crystal  symmetry  functional  result
B2 VMn  -  DFT-r2SCAN  unit cell volume 26.34 Å³; number of atoms in the cell 2; volume per atom 13.17 Å³
Hf2B3C  Imm2  r2SCAN-L  unit cell volume 115.4 Å³; number of formula units Z 2
Cd2Al2Se5  P-3m1, #164  r2SCAN+D3(BJ)  unit cell volume 218.3 Å³; number of formula units Z 1
Fe11Co5  Pm-3m, #221  DFT-r2SCAN  volume of the unit cell 182.6 Å³; number of atoms in the cell 16
ThBi2  P4/nmm  DFT-r2SCAN  unit cell volume 193.5 Å³; number of formula units Z 2; volume per atom 32.25 Å³
MnAlSi  Pnma, #62  PET-OMat-S (machine-learned potential)  conventional cell volume 145.7 Å³; number of formula units Z 4; volume per atom 12.14 Å³
MgZr3  Pm-3m, #221  HISS+SOC  unit-cell volume (Z = 1) 90.57 Å³; volume per atom 22.64 Å³
LiCu3ZrTe4  P-43m, #215  LAK  cell volume V 249.6 Å³; number of formula units Z 1